DFT results

hybrid DFT (HSE06) predicts that Rh₃Ga (space group No. 221) has a cell volume V (4 atoms) of 54.62 Å³ and a volume per atom of 13.65 Å³.
DFT (r2SCAN) predicts that AlCo6P4 (space group P-6m2) has a cell volume V (Z = 1) of 120.7 Å³.
DFT-PBEsol predicts that Mn3NiC (space group P4/mmm) (remark: doubtful) has a cell volume V (5 atoms) of 52.53 Å³.
r²SCAN+rVV10 gives Cs₈Rb₂AgCu₄Nb₄AsTe₂₀ (space group No. 5) a cell volume V (Z = 2) of 3072 Å³.
DFT (r2SCAN) predicts that argentic fluoride (space group No. 140) has a cell volume V of 331.7 Å³ and a number of atoms in the cell of 24.
r²SCAN+D4 predicts that CPNCl₂ (space group No. 11) has a cell volume V (10 atoms) of 240.3 Å³.
SCAN gives CaSb₂O₄ (space group No. 139) a cell volume V (Z = 2) of 209.3 Å³.
DFT (r2SCAN) gives SrBi2Sc2O7 (space group R32) a cell volume V (hexagonal axes) of 674.6 Å³ and a number of atoms in the cell of 36.
r²SCAN+rVV10 gives In2SnTeBr2 (space group Cmmm) a cell volume V of 378.7 Å³, a number of formula units Z of 2 and a volume per atom of 31.56 Å³.
DFT (r2SCAN) gives Ti4FeRu3Al8 (space group P-43m) a cell volume V of 225.1 Å³ and a number of atoms in the cell of 16.
EAM (force field) predicts that NiAu₂ (space group No. 12) has a cell volume V of 180.7 Å³ and a number of formula units Z of 4.
MACE-MPA-0 (machine-learned potential) predicts that MnCoPtNi (space group No. 47) has a cell volume V of 51.43 Å³, a number of formula units Z of 1 and a volume per atom of 12.86 Å³.
r²SCAN+D3 gives Ag3VO4 (space group C2/c) a cell volume V (32 atoms) of 452.2 Å³.
DFT-PBEsol gives RbNaPtF₆ (space group No. 149) a cell volume V of 166.3 Å³, a number of atoms in the cell of 9 and a volume per atom of 18.48 Å³.
r²SCAN+SOC predicts that Nb₃CAs (space group No. 63) has a cell volume V (20 atoms) of 297.0 Å³.
r²SCAN+U predicts that Fe₃(PO₄)₂Cl₃ (space group No. 2) has a cell volume V of 687.4 Å³ and a number of atoms in the cell of 32.